Calculated properties

compound; symmetry; method; remark; alloy formation enthalpy from the Pmmm parent compounds Pb2Sn2Se3Te and Pb2Sn2S3Te [meV per atom]
Pb2Sn2Se2STe; Pmmm, no. 47; mBEEF; doubtful: the cell and its end members may not have kept one structure; 3.061